First-principles data

According to r²SCAN+rVV10, Na2HfCl6 (sodium hexachlorohafnate) in C2/m has a computed bandgap energy of 0.7 eV.
According to DFT-r2SCAN, Sc3Co2NiC3 in Cccm has a ρ of 4.94 g/cm^3, an energy relative to competing phases of 55 meV per atom, a crystal binding energy relative to isolated atoms of 5.85 eV/atom and a total density of states (TDOS) at EF of 0.45 per eV per atom.